{"compound": "CuAu-ordered Ga₂AsSb", "method": "rSCAN", "volume of the unit cell [Å³]": 103.1, "number of formula units Z": 1, "volume per atom [Å³]": 25.77}